Calculated properties

Q: What does r2SCAN+rVV10 give for KInTe₂ (I4/mcm, no. 140)?
A: The total spin moment is 0.00 μB/formula unit.

Task: estimate the DFT (r2SCAN) result for Sc₃MgC₄ (Immm, no. 71).
Answer: total spin moment 0.00 μB/formula unit

Q: What does DFT (r2SCAN) give for Mn₄Co₃AgO₁₂ (R3̄, no. 148) (remark: another spin order may be lower)?
A: The total spin moment is 20.0 μB/formula unit.

Task: estimate the DFT (r2SCAN) result for Fe2IrGa (F-43m).
Answer: total spin moment 5.79 μB/formula unit